| formula | space group | case | theory | remark | result |
|---|---|---|---|---|---|
| EuAu2AlSi | P4/nmm | - | DFT (r2SCAN) | - | free-carrier plasma frequency 3.61 eV; rms band velocity at the Fermi level 4.44 ×10⁵ m/s; ρλ 18.3 ×10⁻¹⁶ Ω m²; smallest intraband plasma frequency 3.60 eV; max. plasma freq. 3.63 eV; product of resistivity and electron mean free path along the most favourable axis 17.2 ×10⁻¹⁶ Ω m² |
| IrFeBi2O8 | Cmmm | - | hybrid DFT (HSE06) | - | highest spin moment of any atom 4.176 Bohr magnetons |
| RbDyS2 | R-3m | - | r2SCAN+rVV10 | - | S quadrupolar coupling constant CQ (absolute value) 0.172 MHz; S NQR frequency ν_NQR (highest line) 0.086 MHz |
| CaAu3In2 | P6/mmm | - | DFT (r2SCAN) | - | free-carrier plasma frequency 5.25 eV; rms band velocity at the Fermi level 8.38 ×10⁵ m/s; ρλ 16.5 ×10⁻¹⁶ Ω m²; smallest intraband plasma frequency 4.27 eV; max. plasma freq. 6.81 eV; product of resistivity and electron mean free path along the most favourable axis 11.9 ×10⁻¹⁶ Ω m² |
| Tl3Cu2PaS6 | C2/m | - | r2SCAN+rVV10 | - | formation energy from the elements -0.73 eV atom⁻¹ |
| beta-Si3N4 | - | H–P defect pair (H_i–P_Si) | hybrid DFT (HSE06) | - | metastable (2+/1+) level relative to the valence band maximum 3.33 eV; metastable (2+/1+) level's depth below the conduction band minimum 2.45 eV; metastable (1+/0) level relative to the valence band maximum 1.27 eV; metastable donor ionization energy (1+/0) 4.51 eV; metastable acceptor ionization energy (0/1-) 4.51 eV; metastable (0/1-) level's depth below the conduction band minimum 1.27 eV |
| SrLi2S2 | P-3m1 | - | vdW-DF3-opt2 | - | min. optical phonon freq. at Γ (imag. as negative) 157.2 cm-1 |
| CaMgCu | P4/nmm | - | DFT (r2SCAN) | - | atomic volume 23.1 Å³/atom |
| BaAu2AlSn | P4/nmm | - | DFT (r2SCAN) | - | density of states within about 0.2 eV of the Fermi energy 0.506 states/eV per atom |
| CaTi4Rh5 | P4/mmm | - | DFT (r2SCAN) | - | bulk modulus K 145 GPa |
| ZnBe3Se4 | P-43m | (310) slab, terminated by Zn (out of ZnBeSe2) over Se (out of Be2Se2), ZnBeSe (out of ZnBeSe2), BeSe2 (out of Be2Se2) and ZnBeSe2, from the bulk band edges | hybrid DFT (HSE06) | - | surface ionization potential (IP) 5.52 eV |
| Fm-3m Ag(100) on P42/mnm MnO2(100) | - | - | r2SCAN+rVV10 with HSE06 band edges | this method failed a lab check: a barrier's change between two metals on one substrate | ΦBn 0.464 eV; ΦBp 1.31 eV |
| Lu3AlO6 | Cmc21 | interstitial Lu | r2SCAN with HSE06 band edges | - | number of unpaired electrons per defect of charge +3 0.00; number of unpaired electrons per defect of charge +1 0.00; number of unpaired electrons per defect of charge 0 1; number of unpaired electrons per defect of charge -2 1 |
| CaCdSn2Se4 | P2/m | Sn monovacancy (V_Sn), crystallographic site 1f, (x, y, z) = (0, 0.5, 0.5) | r2SCAN+rVV10 with HSE06 band edges | Its formation energy is below zero at every Fermi level, so either the crystal takes up this defect in bulk, or a competing phase that would limit it isn't listed | acceptor ionization energy (0/1-) 0.00 eV; (0/1-) level's depth below the conduction band minimum 0.27 eV; (1-/2-) level relative to the valence band maximum 0.00 eV; (1-/2-) level's depth below the conduction band minimum 0.27 eV |
| NaIr2Ga2 | P4/mbm | - | DFT (r2SCAN) | - | interband ε2 at 3 eV 7.4; interband ε2 at 5 eV 9.2 |
| Na2TiSb2S6 | C2/m | - | DFT (r2SCAN) | - | r2SCAN-calculated gap in the absence of spin-orbit effects 0.60 eV |
| CoAuSe2 | R-3m | - | DFT (r2SCAN) | - | bulk modulus K 94 GPa |
| MgSc6S8 | Fm-3m | - | DFT (r2SCAN) | - | elastic shear modulus 63.1 GPa; E 155 GPa; transverse contraction ratio 0.22; crystallographic density Dx 3.26 g/cm^3; bulk modulus 93.6 GPa; universal anisotropy index A^U 0.50 |
| LaPdAl | Pnma | - | DFT-PBEsol | - | density of states within about 0.4 eV of the Fermi energy 0.524 states/eV per atom; Hill-averaged shear modulus GH 26.82 GPa; isotropic Young's modulus in the Voigt–Reuss–Hill (VRH) scheme 72.79 GPa; Poisson's ratio νH in the Hill approximation 0.357; longitudinal wave speed cL in a polycrystal 4.123 km s⁻¹; polycrystalline transverse sound velocity 1.944 km s⁻¹ |
| Ta5Ga3 | I4/mcm | (100) slab | DFT (r2SCAN) | - | electron work function 3.68 eV |
| InGaZnO4 | P2/m | vacancy–Al defect pair (V_Ga–Al_Zn), atomically ordered alloy | hybrid DFT (HSE06) | Al_Zn–v_Ga(-2) can rearrange into a lower defect; Al_Zn–v_Ga can rearrange into a lower defect | total spin moment for q = -2 0 Bohr magnetons |
| AgCd2GaS4 | Pmn2_1 | -3.6% axial strain along [001] at fixed cross-section | DFT-PBEsol | - | hole conductivity effective mass (directional harmonic mean) 0.391 m_e; ΔE vs. the undeformed cell 10.85 meV per atom; uniaxial stress (+ tensile, − compressive) -3.975 GPa |
| C8H5NO6 | C2/c | - | r2SCAN+rVV10 shifted to the HSE06 gap | - | n∞ 1.74; optical permittivity ε_opt 3.04; 589 nm refractive index 1.79; birefringence in the long-wavelength limit 0.282; birefringence value (Δn) at λ = 589 nm 0.311; reciprocal dispersive power 22 |
| Rb5O2Br | Cmcm | - | r2SCAN+rVV10 | - | minimum Rb–O interatomic distance 2.61 angstrom; minimum Rb–Br interatomic distance 3.44 angstrom |
| a-Se91Si9 | - | - | r2SCAN+rVV10 | a learned potential made the glass | mass density ρm 4.00 g/cm^3 |
| Tl4Y3PaTe8 | R-3m | - | r2SCAN+rVV10 | - | atomic volume 34.4 Å³/atom |
| Ti2Mo2C3 | C2/m | (100) slab, terminated by TiMo over 2 C | DFT (r2SCAN) | - | electron work function 4.67 eV |
| PdHg | P2_13 | (001) slab, 7.8 Å slab | hybrid DFT (HSE06) | - | electron work function 4.46 eV |
| GdPt2Sn | P6_3/mmc | - | DFT (r2SCAN) | - | minimum Pt–Sn interatomic distance 2.74 angstrom; minimum Gd–Pt interatomic distance 3.02 angstrom |
| Li4Ho3TmS8 | R-3m | - | DFT (r2SCAN) | - | formation energy from the elements -2.13 eV atom⁻¹ |
| Ti2BS | P63/mmc | - | DFT-PBEsol | - | magnetization M 0.00 μ_B/atom |
| Li3ScTiV3Co5Ge5 | Cm | - | r2SCAN+rVV10 | - | crystallographic density Dx 6.74 g/cm^3; decomposition energy ΔEd (compound minus competing phases) 33 meV per atom; atomisation energy per atom 4.54 eV atom⁻¹ |